Calculated properties

[PBEsol] KRbCd2Sb2Cl12 (C2), on the lattice of KRbCd2Ir2Cl12: effective mass of electrons = 1.41 mₑ
[mTASK] BaSr2Sb2 (P-3m1): effective mass of electrons = 0.72 mₑ
[r2SCAN+D4] C6Al2Cl10N2S4 (P-1), at 1.5 GPa (remark: doubtful): effective mass of electrons = 1.86 mₑ
[HISS] CdCoC4N4Se4 (I-4): effective mass of electrons = 1.29 mₑ
[r2SCAN] RhNbO4 (C2/m): effective mass of electrons = 0.68 mₑ
[r2SCAN+D3(BJ)] yttrium oxyiodide (YOI) (R-3m): effective mass of electrons = 1.24 mₑ
[LDA] Ag2ScF5 (Immm): effective mass of electrons = 0.61 mₑ
[PBEsol] ordered Ba0.5Ca0.5WO4 (I-4) (remark: doubtful): effective mass of electrons = 2.01 mₑ
[r2SCAN+rVV10] Na2(NH3)3BC3N3 (Cmc21): effective mass of electrons = 2.50 mₑ
[r2SCAN] Zr2O(AsO4)2 (C2/m): effective mass of electrons = 4.00 mₑ
[PBEsol] Al6BAs7 (R3m): effective mass of electrons = 0.10 mₑ
[r2SCAN] BaSc2Se4O12 (P-1) (remark: doubtful): effective mass of electrons = 1.60 mₑ
[r2SCAN+rVV10] MoOCl4 (P-1): effective mass of electrons = 8.00 mₑ
[r2SCAN] K4NpTa3O12 (Im-3m): effective mass of electrons = 7.10 mₑ
[r2SCAN+rVV10] Rb3CePr2S6 (C2/m): effective mass of electrons = 0.68 mₑ
[PBEsol] BeCdZn2S4 (Cm): effective mass of electrons = 0.20 mₑ